{"formula": "CsEuBrCl2", "sg": "P4/mbm", "xc": "hybrid DFT (HSE06)", "calculated band gap [eV]": 3.19}
{"formula": "tetragonal Mg3Ag4", "sg": "No. 139", "case": "(0 0 1) slab, Ag termination above Mg", "xc": "DFT (r2SCAN)", "Ag surface-atom displacement along the outward normal, referenced to the slab center [Å]": -0.03}
{"formula": "orthorhombic Ti2Zn2Sn", "sg": "No. 65", "xc": "DFT (r2SCAN)", "Bader volume averaged over Ti sites [Å³]": 12.6, "Bader volume averaged over Zn sites [Å³]": 16.5, "Bader volume averaged over Sn sites [Å³]": 24.4}
{"formula": "ScTeBr", "sg": "Pmmn", "xc": "r²SCAN+rVV10", "distance to the convex hull [meV atom⁻¹]": 23, "E_coh [eV atom⁻¹]": 4.38, "volumetric mass density [g/cm^3]": 4.61, "DFT+SOC formation energy [eV atom⁻¹]": -1.640}